Q: What does r²SCAN+rVV10 give for BeSiO3 [P21]?
A: The mean atomic volume is 10.4 Å^3/atom.

Q: What does r²SCAN+rVV10 and r²SCAN give for In2SiTe [I-42d]?
A: The effective LO phonon energy ħω_LO is 20 meV.

Q: What does PBEsol give for BaCaY4 [No. 123]?
A: The DOS within ~0.2 eV of E_F is 1.775 states/eV per atom, the Voigt–Reuss–Hill shear modulus is 13.90 GPa, the E_Hill is 35.60 GPa, the C11 is 52.70 GPa, the C12 is 6.37 GPa and the C13 is 21.72 GPa.

Task: estimate the r²SCAN result for Au4Mn [No. 87].
Answer: bulk elastic modulus 142 GPa